Computed values

compound & space group & system & theory & remark & electron effective mass m* [m_0] \\
\hline
C₉H₅N & P1̄ & at a pressure of 1 GPa & PBEsol+D3 & doubtful & 2.51 \\
ordered Cs₀.₂₅Na₀.₅Li₀.₂₅Cl & Cmcm & - & r2SCAN+rVV10 & - & 0.44 \\
C₇H₈Cl₂O₄ & C2 & at a pressure of 8 GPa & HSE06+D3 & - & 3.67 \\
BaSrAuBi & F4̄3m & - & r2SCAN+rVV10 & - & 0.16 \\
C₁₀H₈N₂ & P2₁/c & at a pressure of 3 GPa & BEEF-vdW & - & 4.56 \\
CdPb₃SSe₃ & Immm & 42% unlike-species pairs, Imm2 ordering & rMGGAC & doubtful & 0.28 \\
BaAg2TiF8 & P2/m & - & DFT (PBEsol) & doubtful & 2.28 \\
C10H24N2O2 & P21 & - & r2SCAN+rVV10 & - & 2.20 \\